Simulation summary

Formula & Symmetry & Method & Result \\
\hline
NiAs-type AlAs & P63/mmc & r2SCAN & cell volume V 72.25 Å³; number of atoms in the cell 4; volume per atom 18.06 Å³ \\
HgZnCd$_{2}$Te$_{4}$ & Pmm2, no. 25 & PBEsol & cell volume V 260.5 Å³; number of formula units Z 1 \\
CoAg & R-3m & EAM (force field) & unit cell volume (hexagonal axes) 85.78 Å³; number of atoms in the cell 6 \\
FeCoSi & Pnma, no. 62 & PBEsol & unit cell volume (Z = 4) 124.0 Å³ \\
SrAuN & C2/m, no. 12 & r2SCAN & conventional cell volume 518.2 Å³; number of atoms in the cell 24 \\
TaNbP$_{2}$O$_{10}$ & P4mm, no. 99 & PBEsol & unit cell volume (14 atoms) 167.4 Å³ \\
C$_{20}$H$_{14}$S$_{2}$ & P2$_{1}$/c, no. 14 & r2SCAN+D3(BJ) & unit cell volume 704.4 Å³; number of atoms in the cell 72 \\
Zr2Pt2In & P42/mnm & r2SCAN & cell volume V 388.4 Å³; number of formula units Z 4 \\
Fe$_{5}$CoPtNi$_{5}$ & Cm, no. 8 & PBEsol & conventional cell volume 268.7 Å³; number of formula units Z 2 \\
CrGe2 & Pnma & r2SCAN & unit cell volume (Z = 4) 186.1 Å³ \\
Nb2CoSi2 & Immm & PBEsol & volume of the unit cell (10 atoms) 138.7 Å³; volume per atom 13.87 Å³ \\
YScAlN$_{3}$ & P2/m, no. 10 & PBEsol & cell volume 135.7 Å³; number of formula units Z 2 \\
SnSi$_{5}$P$_{6}$ & Cm, no. 8 & r2SCAN+rVV10 & unit cell volume 515.9 Å³; number of formula units Z 2 \\
FeSi-type ReSi & - & r2SCAN+D3 & conventional cell volume 107.1 Å³; number of atoms in the cell 8 \\
Cd5OSe4 & I-4m2 & MACE-MPA-0 (machine-learned potential) & cell volume V (Z = 2) 535.1 Å³ \\
α-SrCN$_{2}$ & - & r2SCAN & unit cell volume 266.7 Å³; number of formula units Z 4 \\
Tl$_{2}$Ba$_{5}$F$_{12}$ & R$\bar{3}$m, no. 166 & r2SCAN+rVV10 & unit cell volume (hexagonal axes, Z = 3) 1175 Å³ \\
Ti$_{3}$CN$_{2}$ & I4/mmm, no. 139 & r2SCAN & unit cell volume (12 atoms) 116.2 Å³; volume per atom 9.680 Å³ \\
Sc2AlSi2 & Immm & HSEsol & unit cell volume 170.9 Å³; number of formula units Z 2 \\
antifluorite Ir$_{2}$P & - & PET-OMat-S (machine-learned potential) & unit-cell volume (12 atoms) 174.7 Å³ \\
Cu$_{2}$CdGeTe$_{2}$Se$_{2}$ & Fmm2, no. 42 & r2SCAN+rVV10 & conventional cell volume 812.8 Å³; number of formula units Z 4 \\
AsSe$_{3}$S$_{2}$F & P1, no. 1 & rVV10 & volume of the unit cell 173.6 Å³; number of atoms in the cell 7 \\
Y$_{3}$RuAu$_{2}$ & P4/mmm, no. 123 & optB88-vdW & cell volume V (6 atoms) 131.4 Å³ \\
ReMoPSb$_{3}$ & Cm, no. 8 & r2SCAN & unit-cell volume (12 atoms) 233.1 Å³; volume per atom 19.42 Å³ \\